First-principles data

Crystal	Symmetry	System	Method	Remark	net spin moment [μB/atom]
orthorhombic AlZrFe2	Pmma, #51	-	DFT (r2SCAN)	-	0.0
orthorhombic SnAg2Te2Se	Cmc2_1, #36	-	HSE06+D3	-	0.0
tetragonal InZrY2N	P4/mmm, #123	-	DFT (r2SCAN)	-	0.0
tetragonal NbSrLi2F8	I-4, #82	-	DFT (r2SCAN)	-	0.1
rhombohedral WVSrBaO6	R-3m, #166	-	hybrid DFT (HSE06)	-	0.0
Rb6TiF12	R-3	-	DFT (r2SCAN)	-	0.1
triclinic AuAg3F12	P-1, #2	-	DFT (r2SCAN)	-	0.0
orthorhombic Al2TlRbO4	Pbca, #61	-	DFT (r2SCAN)	-	0.0
orthorhombic CrLa4OSe6	Pmn2_1, #31	-	DFT (r2SCAN)	-	0.0
orthorhombic Al4GaN5	Pmmm, #47	-	DFT (r2SCAN)	-	0.0
orthorhombic NpAuNaTe3	Cmcm, #63	-	r²SCAN+rVV10	-	0.0
cubic ZrMnF6	-	ε_biax = -1% in the (001) plane	DFT (PBEsol)	-	0.6
GeSi2P4	P-1	-	r²SCAN+rVV10	-	0.0
orthorhombic CdTmCsSe3	Cmcm, #63	-	r²SCAN+rVV10	4f moments left out	0.0
Fe2Zn2C	P-3m1	-	DFT (r2SCAN)	-	0.6
trigonal RhCo2Fe3	P-3m1, #164	-	r²SCAN+rVV10	-	2.3
CaGa2O4	Pna21	-	r²SCANh	-	0.0
triclinic ReNa4O5	P-1, #2	-	DFT (r2SCAN)	-	0.1
orthorhombic PuBa2CsO5	Immm, #71	-	DFT (r2SCAN)	-	0.3
orthorhombic ZrSc2N	Immm, #71	-	DFT (r2SCAN)	-	0.0
CuHfO3	P63cm	-	r²SCAN+U	the magnetic order is undecided	0.0
hexagonal Sn5GaMn6Zr	P-6m2, #187	-	DFT (r2SCAN)	-	0.0
tetragonal Pt2FeW	I4/mmm, #139	(1 0 0) surface, 7.5 Å thick	MS-B86bl	-	0.6
monoclinic HgMn2MgSTe3	Pm, #6	-	DFT (LDA)	not the ground state	1.2